DFT results

[r2SCAN] Y3NiGa10 (#47): Y 4d electron count per atom (filled states) = 2.0, centroid of the occupied Y 4d PDOS (EF = 0) = -2.41 eV, Ni 3d electron count per atom (filled states) = 8.9, centroid of the occupied Ni 3d PDOS (EF = 0) = -2.49 eV, Ga 4s electron count per atom (filled states) = 1.0, centroid of the occupied Ga 4s PDOS (EF = 0) = -7.37 eV
[r2SCAN+rVV10] MnTe2 (#166): Mn 3d electron count per atom (filled states) = 5.5, centroid of the occupied Mn 3d PDOS (EF = 0) = -3.47 eV, Te 5s electron count per atom (filled states) = 1.9, centroid of the occupied Te 5s PDOS (EF = 0) = -11.32 eV, Te 5p electron count per atom (filled states) = 4.4, centroid of the occupied Te 5p PDOS (EF = 0) = -2.91 eV
[r2SCAN] Co2SbAs (Pmma): As 4s electron count per atom (filled states) = 1.7, centroid of the occupied As 4s PDOS (EF = 0) = -11.43 eV, As 4p electron count per atom (filled states) = 3.6, centroid of the occupied As 4p PDOS (EF = 0) = -3.91 eV
[r2SCAN] La12Ni5Al (#71): Al 3p electron count per atom (filled states) = 2.2, centroid of the occupied Al 3p PDOS (EF = 0) = -1.19 eV